Simulation summary

* HfSc (#187): DFT (r2SCAN) wavelength (dip in reflectance) 700 nm, reflectance (dip in reflectance) 50 %